According to r2SCAN+rVV10, a neutral missing Bi atom in Bi2GeS4 [R-3m] (at the Bi-rich extreme) has a formation energy of 2.52 eV.

According to HSE06, a neutral As vacancy in SrPd2SiAs [I4mm] (25-atom cell, from the pure elements) (remark: doubtful: it includes the strain energy of another functional's geometry) has a formation energy of 2.04 eV.

According to HSE06, a neutral Al vacancy (site 1 of 4) in GaAlP2 [C2] (32-atom cell, from the pure elements) (remark: doubtful: it includes the strain energy of another functional's geometry) has a formation energy of 5.80 eV.

According to r²SCAN, a neutral missing W atom (site 3 of 3) in V2W3CN4 [P3m1] (relative to the pure elements, supercell of 40 atoms) has a formation energy of -1.70 eV.

At the r2SCAN+rVV10 level, a neutral missing Te atom in Ca2YAgTe4 [I4/mmm] (at the Te-rich extreme) shows a formation energy of 2.62 eV.

According to r2SCAN+SOC, neutral interstitial La in La2Ni4P3 [I-4m2] (relative to the pure elements, supercell of 36 atoms) (remark: doubtful: it includes the strain energy of another functional's geometry) has a formation energy of 2.10 eV.

At the HSE06 level, a neutral Hf-on-Mg antisite in MgSc2Hf [P4/mmm] (48-atom cell, from the pure elements) (remark: doubtful: it includes the strain energy of another functional's geometry) shows a formation energy of 1.53 eV.

At the r2SCAN+rVV10 level, a neutral Cd vacancy in BaCd2P2 [P-3m1] (Cd-rich) shows a formation energy of 2.39 eV.